Simulation summary

At the anisotropic Eliashberg theory in PBEsol level, La$_2$ScMg in #225 shows a superconducting transition temperature from anisotropic Eliashberg theory of 2.7 K.
According to anisotropic Eliashberg theory in PBEsol, ThAu2 in P6/mmm has a superconducting transition temperature from anisotropic Eliashberg theory of 0.0 K.